Computed values

According to PBE, IrCoSi₂ [P2₁] has a volume of the conventional unit cell of 98.46 Å³ and a number of atoms in the cell of 8.
According to r2SCAN, Sr₃Pd₄Sn₂ [C2/m] has a volume of the conventional unit cell of 450.7 Å³, a number of formula units Z of 2 and a volume per atom of 25.04 Å³.
At the TM level, Pb₂SnSTe₂ [Imm2] shows a volume of the conventional unit cell of 363.0 Å³ and a number of atoms in the cell of 12.
According to PET-OMat-S (machine-learned potential), Pb₂CGe [P4̄m2] has a volume of the conventional unit cell (4 atoms) of 104.2 Å³.
According to r2SCAN, Tl₂UO₆ [P321] has a volume of the conventional unit cell (Z = 3) of 393.9 Å³.
At the PET-OMat-S (machine-learned potential) level, CaGa₂Te₄ [P4̄2m] shows a volume of the conventional unit cell of 264.1 Å³, a number of formula units Z of 1 and a volume per atom of 37.73 Å³.
According to r²SCAN+U, Cu₂FeSbO₆ [Ibca] has a volume of the conventional unit cell of 878.4 Å³ and a number of atoms in the cell of 80.
At the r2SCAN level, Fe₁₀GaB₃ [Fm3̄m] shows a volume of the conventional unit cell (Z = 8) of 1201 Å³.
According to r2SCAN, Ag2In2Sn [P4/mbm] has a volume of the conventional unit cell of 224.9 Å³ and a number of formula units Z of 2.
At the r²SCAN+rVV10+SOC level, MgPbF₆ [Fm3̄m] shows a volume of the conventional unit cell of 521.9 Å³, a number of atoms in the cell of 32 and a volume per atom of 16.31 Å³.
At the HISS level, RuAl [P2₁3] shows a volume of the conventional unit cell of 108.1 Å³ and a number of formula units Z of 4.
At the PET-MAD-S 1.6+D3(BJ) (machine-learned potential) level, AlGaAs₂ [P1] shows a volume of the conventional unit cell of 180.4 Å³ and a number of formula units Z of 2.
At the r²SCAN+D3(BJ) level, FrKCl₂ [R3̄m] shows a volume of the conventional unit cell (hexagonal axes, Z = 3) of 443.1 Å³.
At the HSE06 level, KLi₂PS₄ [I4̄2m] shows a volume of the conventional unit cell (Z = 2) of 345.0 Å³.
At the LDA level, GaAlSeS [P3m1] shows a volume of the conventional unit cell of 89.15 Å³ and a number of formula units Z of 1.
At the r2SCAN level, C14 TiCr₂ [P6₃/mmc] shows a volume of the conventional unit cell (Z = 4) of 159.0 Å³.
At the r2SCAN level, MoAlB MAB phase [Cmcm] shows a volume of the conventional unit cell of 138.6 Å³ and a number of formula units Z of 4.
According to SevenNet-0 (machine-learned potential), ReB₃ [R3̄m] (remark: doubtful: it relaxed to a cell whose proportions differ from the given one's by over 8%) has a volume of the conventional unit cell (hexagonal axes) of 235.7 Å³ and a number of formula units Z of 6.
At the PBEsol level, Mo₇WCr [Fmm2] shows a volume of the conventional unit cell of 537.8 Å³ and a number of atoms in the cell of 36.
At the optB88-vdW level, CuAlTiSe₄ [I4̄] shows a volume of the conventional unit cell of 345.5 Å³, a number of atoms in the cell of 14 and a volume per atom of 24.68 Å³.
At the r2SCAN level, Ru₄Ir₃ [P6₃/m] shows a volume of the conventional unit cell (Z = 2) of 193.2 Å³ and a volume per atom of 13.80 Å³.
At the PBE+U level, Rb₂TlCr₃F₁₂ [R3̄m] shows a volume of the conventional unit cell (hexagonal axes, Z = 3) of 929.3 Å³.
According to r²SCAN+D3(BJ), Sb₃GaSeS₃Te₂ [Cm] has a volume of the conventional unit cell of 535.0 Å³, a number of formula units Z of 2 and a volume per atom of 26.75 Å³.
According to HSE06, SrMg₂P₂ [I4/mmm] has a volume of the conventional unit cell of 225.4 Å³ and a number of atoms in the cell of 10.
According to r2SCAN, ZnBi₂F₈ [C2/m] has a volume of the conventional unit cell (Z = 2) of 317.6 Å³.
At the r2SCAN level, Ba₂Si [Pnma] shows a volume of the conventional unit cell (12 atoms) of 463.6 Å³.
At the r²SCAN+rVV10 level, K₂AgP [Cmcm] shows a volume of the conventional unit cell of 438.7 Å³, a number of atoms in the cell of 16 and a volume per atom of 27.42 Å³.
At the RPBE level, pyrite-type RhSe2 [Pa-3] shows a volume of the conventional unit cell (12 atoms) of 230.4 Å³ and a volume per atom of 19.20 Å³.
At the r2SCAN level, Pd4Te [Fdd2] shows a volume of the conventional unit cell (40 atoms) of 662.4 Å³.
At the PET-OMAD-S (machine-learned potential) level, PdPtGe [P4/nmm] shows a volume of the conventional unit cell (6 atoms) of 93.14 Å³.
At the r2SCAN level, Mg₃WRh₄ [I4/mmm] shows a volume of the conventional unit cell of 235.4 Å³ and a number of formula units Z of 2.
At the PBEsol level, CaMg₂WO₆ [P2₁/c] shows a volume of the conventional unit cell (20 atoms) of 229.2 Å³ and a volume per atom of 11.46 Å³.